{"formula": "Cu3Ga3SiSe8", "sg": "P-4", "case": "Cr-on-Cu substitution, 1a position with (x, y, z) = (0, 0, 0)", "xc": "r2SCAN with HSE06 band edges", "unpaired electrons (charge +1)": 4, "unpaired electrons (charge 0)": 5}
{"formula": "SrMgGaSn2", "sg": "I-4m2", "xc": "DFT-r2SCAN", "quadrupole coupling size (Mg) [MHz]": 2.57, "highest NQR line (Mg) [MHz]": 0.772, "field gradient Vzz (Ga) [×10²¹ V/m²]": 1.89, "field gradient's asymmetry (Ga)": 0.00, "quadrupole coupling size (Ga) [MHz]": 7.80, "highest NQR line (Ga) [MHz]": 3.90}
{"formula": "SrReF6", "sg": "Fm-3m", "xc": "DFT-r2SCAN", "net moment [μB/atom]": 0.00}
{"formula": "P-4m2 InGaAs2(112) [zincblende (110)] on P-43m Cu3NbSe4(110)", "xc": "r2SCAN+rVV10", "work of separation [J/m²]": 0.71, "shortest distance across [Å]": 2.49, "interface dipole [eV]": 0.31}
{"formula": "BaCa2In6O12", "sg": "P-6", "xc": "DFT-r2SCAN", "electron Frohlich coupling": 1.44, "electron polaron binding [meV]": 85, "electron polaron mass [m_e]": 0.36, "mean longitudinal polar phonon [meV]": 58}
{"formula": "FePt2Au", "sg": "P4/mmm", "xc": "PET-OMat-S (machine-learned potential)", "remark": "without LO-TO splitting", "top optical phonon [cm-1]": 244}
{"formula": "tetragonal Nb5Si3(110) on top of tetragonal NiSi3P4(102)", "xc": "r2SCAN+rVV10 with HSE06 band edges", "remark": "this method failed a lab check: a barrier's change between two metals on one substrate", "electron barrier [eV]": 0.392, "hole barrier [eV]": 0.521}
{"formula": "MnPd4Bi", "sg": "C2/m", "xc": "DFT-r2SCAN", "largest spin moment within a sphere [μB]": 4.26}
{"formula": "Y2RuAuC", "sg": "P4/mmm", "xc": "DFT-r2SCAN", "mean Bader charge (Y) [e]": 1.79, "mean Bader charge (Ru) [e]": -0.42, "mean Bader charge (Au) [e]": -1.56, "mean Bader charge (C) [e]": -1.60}
{"formula": "cubic LaRh2(100) on top of cubic C(100)", "xc": "r2SCAN+rVV10 with HSE06 band edges", "remark": "this method failed a lab check: a barrier's change between two metals on one substrate", "electron barrier [eV]": 4.18, "hole barrier [eV]": 1.12}
{"formula": "BaAcFe2O5", "sg": "P4/mmm", "xc": "DFT-r2SCAN", "density [g/cm³]": 7.37, "energy above competing phases [meV/atom]": 38, "cohesive energy [eV/atom]": 5.75}
{"formula": "Ca4RhAg", "sg": "P4/mmm", "xc": "DFT-r2SCAN", "unscreened plasma energy of free electrons [eV]": 2.91, "lowest plasmon [eV]": 9.02, "plasmonic quality −ε1/ε2 at 633 nm": 0.90, "sunlight absorbed by an opaque piece [%]": 39, "daylight through a 10 nm film [%]": 43, "width of hyperbolic range [eV]": 0.00}